Simulation summary

Q: What does r2SCAN+D3(BJ) give for triclinic C4H5N3O5 [P-1]?
A: The unit cell volume (Z = 2) is 318.2 Å³.

Task: estimate the r²SCAN result for tetragonal NdB2C2 [P4/mbm].
Answer: unit cell volume 111.0 Å³ and number of formula units Z 2

Task: estimate the r2SCAN+rVV10 result for monoclinic Rb5N2I4 [P2/m].
Answer: unit cell volume (11 atoms) 419.2 Å³ and volume per atom 38.11 Å³

Task: estimate the GGA-PBE result for tetragonal KLaSn2O6 [P4/mmm].
Answer: unit cell volume (Z = 1) 141.2 Å³ and volume per atom 14.12 Å³

Q: What does HSE give for tetragonal Ca2Cr2O5 [P4/mmm] (remark: not the ground state)?
A: The unit cell volume (9 atoms) is 107.1 Å³ and the volume per atom is 11.90 Å³.

Task: estimate the GGA-PBE result for cubic VCoSi [F-43m].
Answer: unit cell volume 159.1 Å³, number of formula units Z 4 and volume per atom 13.26 Å³

Task: estimate the r²SCAN result for Mo3N4 [Pnnm].
Answer: unit cell volume (Z = 2) 151.9 Å³

Task: estimate the r²SCAN result for Ca3SbN [Cmcm].
Answer: unit cell volume (Z = 4) 476.2 Å³